DFT results

Ti5Ru in Cmmm, +3% uniaxial strain along [100], other dimensions held; CHGNet 0.3.0 (machine-learned potential) (remark: doubtful: it relaxed to a cell whose proportions differ from the given one's by over 8%); strain energy E$_{s}$: 6.212 meV atom⁻¹; axial stress under uniaxial loading (tensile positive): 4.054 GPa
HfTaTe$_{4}$ in P2/m; r2SCAN+rVV10; formation energy: -0.65 eV per atom
Gd$_{0.625}$Y$_{0.375}$VO$_{4}$ in I4$_{1}$/amd, configurationally random alloy; r²SCAN; theoretical density: 5.02 g/cc; excess volume relative to Vegard's law: 0.0 %
NaAlP$_{2}$S$_{6}$ in Fdd2; r²SCAN; Fröhlich α (electrons): 1.89; polaronic binding energy of a conduction electron: 78 meV; m*$_{pol}$ (electron): 1.5 m0; mean longitudinal optical phonon energy: 40 meV